DFT results

1. Ag$_2$ZrTeO$_6$ (R-3, No. 148): HSE06 hybrid DFT formation energy per atom -1.47 eV/atom
2. CsNaRhCl$_6$ (P312, No. 149): r²SCAN+rVV10 formation energy per atom -1.38 eV/atom
3. LiNb8O9 (Pmmm): r2SCAN meta-GGA formation energy per atom -2.20 eV/atom
4. BaCu$_3$NbO$_5$ (P-1, No. 2): r2SCAN meta-GGA formation energy per atom -1.95 eV/atom
5. Fe$_3$Cm(BO$_3$)$_4$ (R32, No. 155): r²SCAN+U formation energy per atom -2.46 eV/atom
6. Y4Mg3Ag10 (Cmce): r2SCAN meta-GGA formation energy per atom -0.30 eV/atom
7. Ca$_2$RuGaN (P4/mmm, No. 123): vdW-DF3-opt1 formation energy per atom -0.64 eV/atom
8. Ir$_2$PdGa$_3$ (P4/mmm, No. 123): SCAN (remark: doubtful: it includes the strain energy of another functional's geometry) formation energy per atom -0.46 eV/atom
9. Pb$_2$SnCl$_8$ (C2/m, No. 12): r²SCAN+rVV10 formation energy per atom -1.30 eV/atom
10. SrAlN (P4/nmm, No. 129): DFT (PBEsol) formation energy per atom -0.71 eV/atom
11. ScCuZnAl (F-43m): HSE06 hybrid DFT formation energy per atom -0.40 eV/atom
12. KScIn$_2$Br$_6$ (R3, No. 146), ordered R3 structure with 80% unlike-atom pairs: HSE06 hybrid DFT formation energy per atom -1.49 eV/atom
13. VO (I-4m2, No. 119): r2SCAN meta-GGA formation energy per atom -1.95 eV/atom [measured: VO (face-centred cubic, Fm-3m): formation enthalpy -431.8 kJ/mol (298 K)]
14. Sc$_2$TiPd$_3$ (Cmmm, No. 65): r2SCAN meta-GGA formation energy per atom -0.75 eV/atom
15. Li$_8$RhO$_6$ (R-3, No. 148): r2SCAN meta-GGA formation energy per atom -1.82 eV/atom
16. GaB$_4$N$_4$ (P-6m2, No. 187): r²SCAN+rVV10 formation energy per atom -1.18 eV/atom
17. Li$_3$ScTi$_2$Se$_6$ (C2/m, No. 12): r2SCAN meta-GGA formation energy per atom -1.53 eV/atom
18. Sc$_2$MoAl$_2$Ga (C2/m, No. 12): PET-OMAD-S (machine-learned potential) formation energy per atom -0.44 eV/atom
19. 1T-TiSe$_2$ (P-3m1, No. 164): r²SCAN+D4 formation energy per atom -1.31 eV/atom
20. C16H11IO (P1): PBEsol+D3(BJ) (remark: doubtful: it includes the strain energy of another functional's geometry) formation energy per atom -0.02 eV/atom
21. MgCd$_2$ZnSe$_4$ (P3m1, No. 156): r2SCAN meta-GGA formation energy per atom -0.94 eV/atom
22. SnP$_2$S$_6$ (R3, No. 146): optB86b-vdW formation energy per atom -0.30 eV/atom
23. BaCaAg$_2$Te$_2$F$_2$ (P4mm, No. 99): PET-MAD-S 1.6 (machine-learned potential) formation energy per atom -2.14 eV/atom
24. Ni$_2$ZnGe (Fm-3m, No. 225): r2SCAN meta-GGA formation energy per atom -0.21 eV/atom